[r²SCAN] Li₅Mn₃O₈ in P1: unit cell volume = 133.3 Å³, number of formula units Z = 1
[r2SCAN+U+rVV10] Ga2SnVO4 in P-1: unit cell volume = 1043 Å³, number of atoms in the cell = 80
[r²SCAN] Ti2Mn2CoIrGe2 in P-4m2: unit cell volume (8 atoms) = 101.4 Å³, volume per atom = 12.67 Å³
[r²SCAN] chalcopyrite copper indium telluride: unit cell volume = 485.0 Å³, number of formula units Z = 4
[OFR2] Ag₂La₄HgSn in Pmmm: unit cell volume (8 atoms) = 223.7 Å³
[SevenNet-l3i5+D3(BJ) (machine-learned potential)] krypton in Pm3̄n: unit cell volume (8 atoms) = 415.8 Å³
[PBEsol] Ti₂ZrVGe₂ in P4̄m2: unit cell volume (6 atoms) = 97.94 Å³
[PET-OMAD-S (machine-learned potential)] baddeleyite-type hafnium oxide: unit cell volume = 135.9 Å³, number of formula units Z = 4
[r²SCAN] Ti₃Al₅ in Pmm2: unit cell volume = 130.0 Å³, number of formula units Z = 1, volume per atom = 16.25 Å³
[r²SCAN] GaBC in P6̄m2: unit cell volume = 32.49 Å³, number of atoms in the cell = 3, volume per atom = 10.83 Å³
[SevenNet-0 (machine-learned potential)] Cs2IrOCl5 in Cmcm (remark: doubtful: it relaxed to a cell whose proportions differ from the given one's by over 8%): unit cell volume (Z = 4) = 1111 Å³, volume per atom = 30.85 Å³
[PBEsol] WSnO₄ in Cmmm: unit cell volume = 143.8 Å³, number of formula units Z = 2
[r2SCAN+rVV10] Ca₃Cu₂Br₈ in C2/m: unit cell volume (Z = 2) = 753.5 Å³
[PBE] zinc disulfide in Pa3̄: unit cell volume (12 atoms) = 215.9 Å³
[HSEsol] In₁₇TaSb₆S₃₆ in Pm: unit cell volume (Z = 1) = 1372 Å³
[r²SCAN] Ta2CN in P4/mmm: unit cell volume (Z = 1) = 43.40 Å³
[r²SCAN] BaCa2SeO6 in R-3: unit cell volume (hexagonal axes, 30 atoms) = 427.0 Å³
[r2SCAN+rVV10] Ca₆GaBi₂ in P6̄2m: unit cell volume (9 atoms) = 283.6 Å³
[r²SCAN] HfSnO₄ in P4/mmm: unit cell volume (6 atoms) = 65.07 Å³
[r²SCAN] Ba2GeO4 in Ama2: unit cell volume (28 atoms) = 502.6 Å³
[HSE06] magnesium tantalate in C2/m: unit cell volume (Z = 2) = 223.0 Å³
[r²SCAN] Ba₂Sn₂S₃O₃ in Fmmm: unit cell volume = 784.9 Å³, number of atoms in the cell = 40
[PBE0] potassium borohydride in P4₂/nmc: unit cell volume (Z = 2) = 147.6 Å³
[HSE06] Rb2ZrBr5Cl in I4mm: unit cell volume (18 atoms) = 635.3 Å³